compound	space group	functional	result
Cs₃F₇Np	#8	r²SCAN+U	nearest-neighbour Np–F distance 2.21 Å; nearest-neighbour Cs–F distance 2.90 Å
LiRhS₂	#164	r²SCAN	nearest-neighbour Rh–S distance 2.39 Å; nearest-neighbour Li–S distance 2.63 Å
AlGa₂Mg₄	#2	r²SCAN	nearest-neighbour Ga–Al distance 2.52 Å; Ga–Ga nearest-neighbor distance 2.52 Å; nearest-neighbour Mg–Ga distance 2.74 Å
As₄La₂PuSr	#10	r²SCAN+rVV10	nearest-neighbour Pu–As distance 2.94 Å; nearest-neighbour La–As distance 3.02 Å; nearest-neighbour Sr–As distance 3.08 Å
AgCsF₆Pd	#149	r²SCAN	nearest-neighbour Pd–F distance 1.92 Å; nearest-neighbour Ag–F distance 2.43 Å; nearest-neighbour Cs–F distance 2.98 Å
Ga₃GeLa₄	#25	r²SCAN	Ga–Ga nearest-neighbor distance 2.62 Å; nearest-neighbour Ga–Ge distance 2.64 Å; nearest-neighbour La–Ga distance 3.22 Å; nearest-neighbour La–Ge distance 3.22 Å
C₂Ga₂Mo₃Ta	#156	r²SCAN	nearest-neighbour Mo–C distance 2.11 Å; nearest-neighbour Ta–C distance 2.17 Å; nearest-neighbour Mo–Ga distance 2.72 Å
Zr4CoBi	P21/m	r²SCAN	nearest-neighbour Zr–Co distance 2.45 Å; nearest-neighbour Zr–Bi distance 3.01 Å
InPd₆Te₂	#189	r²SCAN	nearest-neighbour Pd–Te distance 2.63 Å; nearest-neighbour Pd–In distance 2.67 Å
AlO₄SiTl	#62	r²SCAN	nearest-neighbour Si–O distance 1.59 Å; nearest-neighbour Al–O distance 1.71 Å; nearest-neighbour Tl–O distance 2.81 Å
AgBa₂Pd	#123	r²SCAN	nearest-neighbour Ba–Pd distance 3.36 Å; nearest-neighbour Ba–Ag distance 3.52 Å
FeH₆MgRb₂	#164	r²SCAN	nearest-neighbour Fe–H distance 1.64 Å; nearest-neighbour Mg–H distance 1.99 Å; nearest-neighbour Rb–H distance 2.88 Å
Ba2Pd5P4	Fmmm	r²SCAN	nearest-neighbour Pd–P distance 2.41 Å; nearest-neighbour Ba–P distance 3.40 Å
InNTi₂Zr	#123	r²SCAN	nearest-neighbour Ti–N distance 2.09 Å; nearest-neighbour Zr–N distance 2.30 Å; nearest-neighbour Zr–In distance 2.95 Å
PuRh₃	#221	r²SCAN	nearest-neighbour Pu–Rh distance 2.84 Å
Sr6CoRu2O12	C2/m	r²SCAN+U	nearest-neighbour Ru–O distance 1.88 Å; nearest-neighbour Co–O distance 2.03 Å; nearest-neighbour Sr–O distance 2.40 Å
MgCr6P4	P-6m2	r²SCAN	nearest-neighbour Cr–P distance 2.35 Å; nearest-neighbour Mg–P distance 2.78 Å
Cs₂NaO₄V	#11	r²SCAN	nearest-neighbour V–O distance 1.71 Å; nearest-neighbour Na–O distance 2.32 Å; nearest-neighbour Cs–O distance 3.04 Å
C11H17N3O3	Pc	r²SCAN+rVV10	nearest-neighbour H–N distance 1.03 Å; nearest-neighbour C–H distance 1.08 Å; nearest-neighbour C–O distance 1.23 Å; nearest-neighbour C–N distance 1.32 Å; C–C nearest-neighbor distance 1.43 Å
BiSbS3	Pnma	r²SCAN+rVV10	nearest-neighbour Sb–S distance 2.50 Å; nearest-neighbour Bi–S distance 2.67 Å
AlY₃	#221	r²SCAN	nearest-neighbour Y–Al distance 3.39 Å; Y–Y nearest-neighbor distance 3.39 Å
AgI₆KTe	#149	r²SCAN+rVV10	nearest-neighbour Te–I distance 2.96 Å; nearest-neighbour Ag–I distance 3.01 Å; nearest-neighbour K–I distance 3.44 Å
B₈BaCu₈O₂₄Sr₃	#16	r²SCAN	nearest-neighbour B–O distance 1.36 Å; nearest-neighbour Cu–O distance 1.92 Å; nearest-neighbour Sr–O distance 2.60 Å; nearest-neighbour Ba–O distance 2.73 Å
As₂CCa₂Ru₂	#12	r²SCAN	nearest-neighbour Ru–C distance 1.85 Å; nearest-neighbour Ru–As distance 2.44 Å; nearest-neighbour Ca–C distance 2.69 Å
CuGa₃Y₂	#156	r²SCAN	nearest-neighbour Cu–Ga distance 2.53 Å; Ga–Ga nearest-neighbor distance 2.59 Å; nearest-neighbour Y–Cu distance 2.90 Å; nearest-neighbour Y–Ga distance 2.96 Å
CsCoIO6	P312	r²SCAN	nearest-neighbour Co–O distance 1.87 Å; nearest-neighbour I–O distance 1.90 Å; nearest-neighbour Cs–O distance 3.04 Å
Ba₂BiGaPd₆	#12	r²SCAN	nearest-neighbour Pd–Ga distance 2.51 Å; nearest-neighbour Pd–Bi distance 2.71 Å; nearest-neighbour Ba–Pd distance 3.26 Å
As₂BaO₈Zr	#147	r²SCAN	nearest-neighbour As–O distance 1.65 Å; nearest-neighbour Zr–O distance 2.08 Å; nearest-neighbour Ba–O distance 3.01 Å
C15H21Br3	R3	r²SCAN+rVV10	nearest-neighbour C–H distance 1.08 Å; C–C nearest-neighbor distance 1.40 Å; nearest-neighbour C–Br distance 2.01 Å
Pd2Pt4Ag	C2/m	r²SCAN	Pt–Pt nearest-neighbor distance 2.73 Å; nearest-neighbour Pd–Ag distance 2.77 Å
C₁₃H₁₈N₂O₅	#4	r²SCAN+rVV10	nearest-neighbour H–O distance 0.98 Å; nearest-neighbour C–H distance 1.08 Å; nearest-neighbour C–O distance 1.25 Å; nearest-neighbour C–N distance 1.33 Å; C–C nearest-neighbor distance 1.39 Å
SrAcMo2O8	I-4m2	r²SCAN+U	nearest-neighbour Mo–O distance 1.77 Å; nearest-neighbour Ac–O distance 2.51 Å; nearest-neighbour Sr–O distance 2.55 Å